Task: estimate the r²SCAN+rVV10 result for the Pnma TiSi(001)/Fm$\bar{3}$m Al(111) interface.
Answer: interfacial work of separation 2.34 J m⁻², shortest nearest-neighbour distance across the interface 2.49 Å and contact potential difference Φ(TiSi) − Φ(Al) -0.146 eV